First-principles data

monoclinic gallium sesquioxide, Zr_Ga-In_Ga associate / HSE06 hybrid DFT / E_bind ((In_Ga–Zr_Ga)⁺ from In_Ga⁰ + Zr_Ga⁺, energy cost of separating the pair) 0.00 eV
Sc4TiTa3N8 in R-3m / r2SCAN meta-GGA / theoretical band gap E_g 0.00 eV